{"compound": "Fe₃C", "space_group": "R3̄c", "lab value": "Fe3C (cementite, Pnma): saturation moment per atom 1.2 μB (291 K, average per Fe atom at 18 C)", "method": "r²SCAN", "total magnetic moment per atom [Bohr magnetons per atom]": 1.7}